Calculated properties

Within r2SCAN with HSE06 band edges, the Vac_O defect in cuspidine-type Pr4Ga2O9 (site 4e at 0.42 0.0 0.11) (remark: further charges may be stable) is found to have a zero-phonon line for hole capture in charge state +1 of 3.46 eV, an E_rel (h⁺ capture at q = +1) of 0.95 eV, a mean energy of the phonons coupled to hole capture by a centre of charge +1 of 43 meV, a lower bound on the HR factor for hole capture at charge +1 of 21.9, a ΔE_b (classical, nonradiative hole capture, q = +1) of 1.68 eV and a photoluminescence peak energy for radiative recombination of a valence-band hole with the defect in charge state +1 of 2.52 eV.

In2Te2S (C2/m) was studied in HSE06, where its optical dielectric constant equals 6.38, its refractive index equals 2.53, its birefringence equals 0.286, its sub-gap reflectivity R equals 0.187 and its electronic part of the polarisability (α_el) equals 26.6 Å³ per formula unit.

Within r2SCAN, CaRh2P2 (P3_221) is found to have an in-plane (ab) hole effective mass of 1.5 m₀ and a m_h* (∥ c) of 0.66 m₀.

Within r2SCAN with HSE06's shift, amorphous La0.5Si0.39Mg0.11O1.152N0.325 (remark: a learned potential made the glass) is found to have a calculated optical gap E_opt from Tauc extrapolation of 4.33 eV and a n (λ = 633 nm) of 1.973.